Within HSE06+D3(BJ), IrSe2 in R-3m is found to have an average Fermi velocity of 4.177 10⁵ m/s. trigonal Bi4As2S3 in P-3m1, #164 was studied in r²SCAN+rVV10, where its volume per atom equals 26.4 A^3/atom. FeRhPt2 in I4/mmm was studied in r²SCAN, where its volume magnetization μ0M equals 1.04 T and its spin polarization at the Fermi level equals -7 %. rhombohedral nickel chlorostannate in R-3, #148 was studied in SCAN+rVV10, where its highest spin magnetic moment among all atomic sites equals 1.607 Bohr magnetons. Within r²SCAN, orthorhombic Pt4NiGa in Cmmm, #65 (no spin) (remark: doubtful: it includes the strain energy of another functional's geometry) is found to have an energy with respect to the ferromagnetically initialized state of 120.5 meV per Ni atom. monoclinic RbTlIn2ICl3 in Pm, #6 was studied in PET-OMat-S (machine-learned potential), where its volume per atom equals 39.1 A^3/atom. A Pt dopant on an Ag site (Pt_Ag) (next to 3 Te) in hexagonal Rb2Ag2SeTe in P-6m2, #187 (1 in 8) was studied in AM05 (remark: doubtful: it includes the strain energy of another functional's geometry), where its substitution energy E_sub equals 0.76 eV. Within HSE06, a (001)-oriented surface of monoclinic BaGeS3 in P21/c, #14 (terminated by BaS over S, from the bulk band edges) is found to have a surface ionisation energy of 5.58 eV. rhombohedral AIS in R-3m, #166 was studied in r²SCAN shifted to the HSE06 gap, where its calculated energy difference ΔE (absorption onset minus band gap) equals 0.91 eV, its photon energy hν at the 10 per micron onset of direct absorption equals 3.38 eV, its direct contribution to the absorption coefficient at 589 nm equals 0.00 per μm and its ideal solar cell efficiency for a 0.5 μm thick absorber with direct absorption only equals 7.7 %. Within r²SCAN shifted to the HSE06 gap, SrCu2O2 in I41/amd is found to have a photon energy hν at the 1 per micron onset of direct absorption of 3.20 eV, a calculated energy difference ΔE (absorption onset minus band gap) of 0.01 eV, a photon energy hν at the 10 per micron onset of direct absorption of 3.47 eV, a direct contribution to the absorption coefficient at 589 nm of 0.00 per μm and an ideal solar cell efficiency for a 0.5 μm thick absorber with direct absorption only of 2.8 %. Within MACE-MPA-0 (a learned potential that was trained on PBE), at its own relaxed structure and not DFT's, monoclinic indium trichloride in C2/m, #12 is found to have a formation energy per atom of -1.10 eV/atom. When it is measured, the formation enthalpy is -537 kJ/mol (298 K). hexagonal potassium tetrasilicate in P63/m, #176 was studied in r²SCAN, where its static k value equals 7.0. hexagonal CsTaS3 in P63/mmc, #194 was studied in r²SCAN with spin-orbit coupling, where its E_inv (r2SCAN, negative for inverted bands) equals 0.07 eV. Within PET-OMAD-S (machine-learned potential), hcp Pb in P63/mmc (started as hcp) is found to have a polycrystalline shear modulus in the Voigt-Reuss-Hill approximation of 7.54 GPa, an aggregate Young's modulus Y (VRH) of 21.26 GPa, a total energy with respect to the face-centered cubic phase of 6.79 meV/atom, a Voigt-Reuss-Hill Poisson ratio ν_VRH of 0.410, a polycrystalline P-wave velocity of 2.080 km s⁻¹ and a transverse wave speed cT in a polycrystalline solid of 0.811 km s⁻¹. As measured, Pb (Fm-3m) has a shear modulus of 5.5 GPa (293 K), a Young's modulus of 16 GPa (thin rod), a Poisson's ratio of 0.44 (cast), a longitudinal speed of sound of 1.96 km/s (298 K) and a transverse speed of sound of 700 m/s (293 K). tetragonal Mn5FeCo4 in P4/mmm, #123 was studied in r²SCAN, where its formation energy per atom equals -0.06 eV/atom. Within r²SCAN, LaAuOSe in P4bm is found to have an energy above the ground-state hull of 81 meV/atom, an E_coh per atom of 5.27 eV/atom, a density of 8.88 g/cc and a formation enthalpy with spin-orbit coupling of -2.080 eV/atom.